DFT results

orthorhombic K$_5$AgO$_2$Cl$_2$ (#65), neutral missing K atom (14-fold site), 30-atom cell, from the pure elements by PBEsol => defect formation energy 2.0 eV
rhombohedral CaC$_2$O$_2$N$_2$ (#161) by r2SCAN => thermal pressure at 300 K (a) 1.8 MPa/K, thermal pressure at 300 K (b) 1.8 MPa/K, thermal pressure at 300 K (c) 2.9 MPa/K
monoclinic C$_{18}$H$_{20}$N$_2$ (#14) by HSE06 => calculated least direct gap 4.34 eV, calculated band gap with spin-orbit coupling 4.31 eV
tetragonal CaAgScF$_6$ (#102) by r2SCAN => hole mass (in the ab plane) 4.8 m_e
Cr3Ni6Rh2 (P-1) by r2SCAN => states at the Fermi level per eV per atom of its element (Cr 3d) 0.91, states at the Fermi level per eV per atom of its element (Ni 3d) 1.02, states at the Fermi level per eV per atom of its element (Rh 4d) 0.89
CrVO4-type InPO$_4$ by HSE06 => calculated band gap 4.5 eV; vs experiment: band gap 3.8 eV
SrY2Pt9 (R-3m) by r2SCAN => unscreened plasma energy of free electrons 3.61 eV, least unscreened plasma energy over polarisations 2.81 eV, plasmonic quality −ε1/ε2 at 633 nm 0.28, sunlight absorbed by an opaque piece 37 %, daylight through a 10 nm film 21 %, width of hyperbolic range 0.00 eV
rhombohedral CsKBr$_2$ (#166), at 3 GPa by SG4 => volume 35 Å³/atom
BiSAt (P21/m) by LDA => transverse speed of sound in a polycrystal 1.019 km/s, elastic Debye temperature 104.5 K
half-Heusler YPdSb by r2SCAN => mean electronic permittivity 15.69
Ca2LaNbO6 (R3), F on O's site, site 9b at 0.07 0.67 0.28 by r2SCAN with HSE06 band edges (remark: further charges may be stable) => emission width at 300 K (hole capture at charge 0) 0.68 eV
tetragonal Y$_2$Ni$_4$ZnSn$_3$ (#115) by r2SCAN => wavelength (dip in reflectance) 510 nm, reflectance (dip in reflectance) 36 %
triclinic NaOs$_2$Br$_8$ (#2) by HSE06 => sizes of the largest moments within atomic spheres (Os) 0.54 μB
tetragonal VRuPt$_2$ (#123) by optB88-vdW (remark: doubtful: it includes the strain energy of another functional's geometry) => energy of formation -0.4 eV/atom
monoclinic Sr$_2$BiScO$_6$ (#14) by r2SCAN => electron density of states mass 0.83 m_e, effective density of conduction states at 300 K 1.9e+19 per cm³, distance to the next conduction band 0.00 eV, hole mass 4.3 m_e, hole density of states mass 11 m_e, effective density of valence states at 300 K 9.1e+20 per cm³
monoclinic SbNS (#14) by r2SCAN+rVV10 => nearest neighbours (N–N) 1.09 Å, nearest neighbours (Sb–S) 2.43 Å
ZrTe6Cl6 (Pbcm) by r2SCAN+rVV10 shifted to the HSE06 gap => calculated onset above band gap 0.08 eV, onset of direct absorption at 10 per μm 1.98 eV, direct absorption at 589 nm 17 per μm, efficiency of an ideal solar cell 0.5 μm thick by direct absorption 23.5 %
La4CSeS2 (P2/m) by LDA => calculated band gap 0.0 eV
Ta3AuZn2 (P4/mmm) by r2SCAN => lowest optical phonon at the zone centre (negative if imaginary) 72.32 cm⁻¹
monoclinic BaTeO$_3$ (#11), (011)-oriented surface, terminated by Te over O, from the bulk band edges by r2SCAN => surface ionization energy 5.4 eV
cubic Fr$_2$PdCl$_6$ (#225) by r2SCAN+SOC => valence spin splitting 0.00 meV, valence spin splitting coefficient α 0.00 eV Å, conduction spin splitting 0.00 meV, conduction spin splitting coefficient α 0.00 eV Å
tetragonal La$_2$Ni$_3$RuGa$_4$ (#115), 99Ru Mössbauer resonance by r2SCAN => isomer shift against Ru metal (Ru) -0.27 mm/s, quadrupole coupling (Ru) 0.51 mm/s, field gradient Vzz (Ru) 6.63 ×10²¹ V/m², field gradient's asymmetry (Ru) 0.00
monoclinic PtSe$_2$O$_5$ (#15) by r2SCAN+rVV10 => calculated band gap 1.2 eV
hexagonal La$_2$O$_3$ (#164), pair made of an Y-for-La substitution and a N-for-O substitution by HSE06 (remark: the host may rearrange around N_O–Y_La(+3); the host may rearrange around N_O(+3); N_O(+3) may not be converged) => binding energy (positive if they attract) (N_O(+3) + Y_La(0) → N_O–Y_La(+3)) 0.52 eV
Ca2MnAlS5 (Cmc21) by r2SCAN => mean spins with what they induce (Mn) 4 μB
tetragonal MgCd$_4$O$_5$ (#82) by r2SCAN => electrons per atom (filled shells, Cd 4d) 9.9, band centre from the valence band top (filled shells, Cd 4d) -6.37 eV, electrons per atom (filled shells, O 2p) 5.4, band centre from the valence band top (filled shells, O 2p) -1.75 eV
tetragonal BaAu$_5$In (#119) by r2SCAN => bulk modulus 89 GPa
Ca$_{0.75}$Cr$_{0.25}$O (#225), randomly substituted solid solution by r2SCAN => mean sizes of spin moments in atomic spheres (Cr) 3.06 μB
orthorhombic RbLiTl$_2$Te$_2$ (#26) by r2SCAN+rVV10 => field gradient Vzz (Rb) -2.95 ×10²¹ V/m², field gradient's asymmetry (Rb) 0.80, quadrupole coupling size (Rb) 9.54 MHz, highest NQR line (Rb) 5.25 MHz, field gradient Vzz (Li) 0.21 ×10²¹ V/m², field gradient's asymmetry (Li) 0.01
K4ZnAs2 (R-3m), at 300 K by r2SCAN+rVV10 => lattice thermal conductivity (a) 1.4 W/(m K), lattice thermal conductivity (b) 1.4 W/(m K), lattice thermal conductivity (c) 1.1 W/(m K)
triclinic V$_4$(P$_4$O$_{13}$)(PO$_4$)(P$_2$O$_7$) (#2) by r2SCAN+U => bulk modulus 95 GPa
Ba5LaO6 (C2/m) by r2SCAN => resistivity times mean free path along worst axis 46.3 ×10⁻¹⁶ Ω m²